Calculated properties

formula; symmetry; system; functional; result
Zr8Pd; No. 139; -; PET-MAD-S 1.6 (machine-learned potential); lowest optical phonon at the zone centre (negative if imaginary) -37.52 cm⁻¹
TiSe2; No. 60; -; PBEsol; lowest optical phonon at the zone centre (negative if imaginary) 62.82 cm⁻¹
TiFe5; F-43m; at 5 GPa; PBEsol; lowest optical phonon at the zone centre (negative if imaginary) 164.8 cm⁻¹
V6PtMg; No. 200; -; PBEsol; lowest optical phonon at the zone centre (negative if imaginary) 130.8 cm⁻¹
B2Ga2Al3As7; R3m; -; PET-OMat-S (machine-learned potential); lowest optical phonon at the zone centre (negative if imaginary) 38.40 cm⁻¹
Y3FeZn2; P4/mmm; -; r²SCAN; lowest optical phonon at the zone centre (negative if imaginary) 46.04 cm⁻¹
MgHfIrZn; No. 216; -; PBEsol; "lowest optical phonon at the zone centre (negative if imaginary) 102.9 cm⁻¹; electron-phonon coupling constant λ 0.504; electrons' mean free path at 300 K 4.031 nm"
L10 VPt; -; -; PBEsol+D3(BJ)-ATM; lowest optical phonon at the zone centre (negative if imaginary) 185.4 cm⁻¹
SiGe; P3m1; -; LDA; lowest optical phonon at the zone centre (negative if imaginary) 57.30 cm⁻¹
Nb4W5; P-3m1; -; r²SCAN; lowest optical phonon at the zone centre (negative if imaginary) 110.7 cm⁻¹
CsSrI3; Cmcm; -; PET-OMat-S (machine-learned potential); lowest optical phonon at the zone centre (negative if imaginary) 22.76 cm⁻¹
NbWSi2C4; No. 156; -; HSE06; lowest optical phonon at the zone centre (negative if imaginary) 84.44 cm⁻¹